First-principles data

orthorhombic AgPS4Zn (space group Pna2_1, orthorhombic), vacancy on the zinc sublattice
functional: r²SCAN with HSE06 band edges
remark: further charges may be stable
no. of unpaired electrons for defect charge 0: 0.00
no. of unpaired electrons for defect charge -1: 1
no. of unpaired electrons for defect charge -2: 0.00

orthorhombic C2TiV2 (space group Immm, orthorhombic)
functional: r2SCAN
compression modulus: 213 GPa

monoclinic CaO14P4Sn3 (space group P2_1/c, monoclinic)
functional: r2SCAN
conduction-band effective mass: 2.70 mₑ

monoclinic NbO9Sr3V2 (space group P2, monoclinic)
functional: r²SCAN+U
remark: has imaginary modes; without LO-TO splitting
top zone-centre optical mode: 818 cm^-1